Calculated properties

## Sr₂CaMoO₆ (space group Fm3̄m)
PBE results
unit cell volume (40 atoms): 576.9 Å³
volume per atom: 14.42 Å³

## LiCaMgSiN3 (space group C2/m)
r²SCAN results
unit cell volume: 323.7 Å³
number of formula units Z: 4
volume per atom: 11.56 Å³